SrAgGa (space group Pnma) was studied in DFT-r2SCAN, where its average Bader volume of Sr equals 20.0 Å^3, its average Bader volume of Ag equals 28.0 Å^3 and its average Bader volume of Ga equals 25.3 Å^3.
Ho4B6O15 (space group C2/c) was studied in DFT-r2SCAN, where its average Bader volume of Ho equals 12.8 Å^3, its average Bader volume of B equals 1.2 Å^3 and its average Bader volume of O equals 11.8 Å^3.
Within r2SCAN+rVV10, Sr2CuHfSe5 (space group Cmc21) is found to have an average Bader volume of Sr of 18.6 Å^3, an average Bader volume of Cu of 13.9 Å^3, an average Bader volume of Hf of 13.4 Å^3 and an average Bader volume of Se of 31.3 Å^3.
Tb7FeI12 (space group R-3) was studied in r2SCAN+rVV10, where its average Bader volume of Tb equals 19.2 Å^3, its average Bader volume of Fe equals 29.5 Å^3 and its average Bader volume of I equals 46.8 Å^3.
Within r2SCAN+rVV10, Cs2Pt3Po4 (space group Fmmm) is found to have an average Bader volume of Cs of 38.4 Å^3, an average Bader volume of Pt of 26.7 Å^3 and an average Bader volume of Po of 39.0 Å^3.
Cu5Sn2S7 (space group Cc) was studied in DFT-r2SCAN, where its average Bader volume of Cu equals 13.6 Å^3, its average Bader volume of Sn equals 18.6 Å^3 and its average Bader volume of S equals 24.0 Å^3.
Ti2Ni3Rh3 (space group Pmmm) was studied in DFT-r2SCAN, where its average Bader volume of Ti equals 8.9 Å^3, its average Bader volume of Ni equals 12.1 Å^3 and its average Bader volume of Rh equals 16.1 Å^3.
MgCu2Au6 (space group C2/m) was studied in DFT-r2SCAN, where its average Bader volume of Mg equals 5.3 Å^3, its average Bader volume of Cu equals 12.2 Å^3 and its average Bader volume of Au equals 19.3 Å^3.
PtSb2 (space group Pnnm) was studied in DFT-r2SCAN, where its average Bader volume of Pt equals 23.2 Å^3 and its average Bader volume of Sb equals 24.1 Å^3.
Within DFT-r2SCAN, La2BeGa2O7 (space group P-421m) is found to have an average Bader volume of La of 18.7 Å^3, an average Bader volume of Be of 1.4 Å^3, an average Bader volume of Ga of 8.9 Å^3 and an average Bader volume of O of 14.6 Å^3.
Ti5Mn2Ga (space group I4/mmm) was studied in DFT-r2SCAN, where its average Bader volume of Ti equals 12.1 Å^3, its average Bader volume of Mn equals 17.9 Å^3 and its average Bader volume of Ga equals 23.5 Å^3.
Within DFT-r2SCAN, Zr2Ru5GeSi2 (space group P4/mbm) is found to have an average Bader volume of Zr of 13.2 Å^3, an average Bader volume of Ru of 17.9 Å^3, an average Bader volume of Ge of 14.0 Å^3 and an average Bader volume of Si of 9.8 Å^3.